Calculated properties

At the r2SCAN level, Ca5Rh2 in C2/c shows a volume of the conventional unit cell (28 atoms) of 785.4 Å³ and a volume per atom of 28.05 Å³.
At the r2SCAN level, SrNb2O5 in Cmmm shows a volume of the conventional unit cell of 198.5 Å³ and a number of formula units Z of 2.
At the r2SCAN level, MoO3 in P4/nmm shows a volume of the conventional unit cell of 113.7 Å³ and a number of formula units Z of 2.
At the LDA level, W3V in Fm-3m shows a volume of the conventional unit cell of 235.1 Å³ and a number of atoms in the cell of 16.
At the PBEsol level, SrVAsO6 in P312 shows a volume of the conventional unit cell (9 atoms) of 113.4 Å³ and a volume per atom of 12.60 Å³.
At the r2SCAN level, Li2BeSi5N8 in P1 shows a volume of the conventional unit cell (Z = 1) of 146.4 Å³.
At the SevenNet-l3i5 (machine-learned potential) level, Zn2SnPbSb4 in I-4 shows a volume of the conventional unit cell (Z = 2) of 536.1 Å³.
According to PBEsol, B4PN3 in P-43m has a volume of the conventional unit cell (8 atoms) of 58.20 Å³.
At the r2SCAN level, Li2MgZrSe4 in P2/m shows a volume of the conventional unit cell (8 atoms) of 165.4 Å³.
At the HSE06 level, AlNbO4 in I-4m2 shows a volume of the conventional unit cell (Z = 2) of 136.1 Å³.
At the r2SCAN level, Ba4MgIn2 in R-3m shows a volume of the conventional unit cell (hexagonal axes) of 929.0 Å³, a number of atoms in the cell of 21 and a volume per atom of 44.24 Å³.
At the r2SCAN level, La6Ag3N2 in I4/mmm shows a volume of the conventional unit cell of 611.4 Å³, a number of formula units Z of 2 and a volume per atom of 27.79 Å³.
According to r2SCAN-L, Ru2IrSi3 in P4/mmm has a volume of the conventional unit cell of 77.36 Å³ and a number of atoms in the cell of 6.
According to r2SCAN+rVV10, KHg2NbMo2Te3Se3 in P31m has a volume of the conventional unit cell of 299.0 Å³ and a number of atoms in the cell of 12.
At the r2SCAN+rVV10 level, BiVWO7 in P-1 shows a volume of the conventional unit cell of 1026 Å³, a number of formula units Z of 8 and a volume per atom of 12.82 Å³.
At the PBEsol level, BaSrPdO3 in Imm2 shows a volume of the conventional unit cell (Z = 2) of 193.0 Å³.
According to PBEsol, Ga3PAsSb in Cm has a volume of the conventional unit cell of 282.6 Å³ and a number of formula units Z of 2.
At the r2SCAN+rVV10 level, Y3In3TiSe8 in R-3m shows a volume of the conventional unit cell (hexagonal axes) of 1257 Å³ and a number of formula units Z of 3.
At the r2SCAN level, HgCoC4N4Se4 in I-4 (remark: doubtful: it relaxed to a cell whose proportions differ from the given one's by over 8%) shows a volume of the conventional unit cell of 619.0 Å³, a number of formula units Z of 2 and a volume per atom of 22.11 Å³.
According to optB88-vdW, Hg3AsCl3 in Pm has a volume of the conventional unit cell (Z = 1) of 209.3 Å³.
According to SevenNet-0 (machine-learned potential), Mn3CoNi4 in I4/mmm (remark: doubtful: it relaxed to a cell whose proportions differ from the given one's by over 8%) has a volume of the conventional unit cell of 189.2 Å³ and a number of atoms in the cell of 16.
According to EAM (force field), NiPd7Cu2 in Amm2 has a volume of the conventional unit cell of 279.0 Å³, a number of atoms in the cell of 20 and a volume per atom of 13.95 Å³.
According to r2SCAN, TiGa3 in Pm-3m has a volume of the conventional unit cell of 61.68 Å³ and a number of formula units Z of 1.
According to MACE-MPA-0 (machine-learned potential), Zn4SnSiO8 in P2/m has a volume of the conventional unit cell of 150.3 Å³ and a number of formula units Z of 1.
At the r2SCAN+rVV10 level, SrC3 in R-3m shows a volume of the conventional unit cell (hexagonal axes, Z = 6) of 421.2 Å³ and a volume per atom of 17.55 Å³.
At the PBE+D3(BJ) level, CuSbPCl in P3m1 shows a volume of the conventional unit cell of 81.28 Å³ and a number of formula units Z of 1.
At the MACE-MPA-0 (machine-learned potential) level, TiNbSi4 in F222 shows a volume of the conventional unit cell (Z = 4) of 347.9 Å³ and a volume per atom of 14.50 Å³.
According to r2SCAN, Cs3Li2I5 in Imm2 has a volume of the conventional unit cell of 854.7 Å³ and a number of formula units Z of 2.
According to MS2, bertrandite Be4Si2O7(OH)2 has a volume of the conventional unit cell (68 atoms) of 602.5 Å³ and a volume per atom of 8.860 Å³.
According to r2SCAN+rVV10, LiZrPtTl in F-43m has a volume of the conventional unit cell of 278.2 Å³, a number of atoms in the cell of 16 and a volume per atom of 17.39 Å³.
At the HSE06+D3 level, NaCdSb in Pnma shows a volume of the conventional unit cell of 300.1 Å³ and a number of atoms in the cell of 12.
According to PET-OMat-S (machine-learned potential), ZnCdTe2 in P4/mmm has a volume of the conventional unit cell of 106.8 Å³ and a number of atoms in the cell of 4.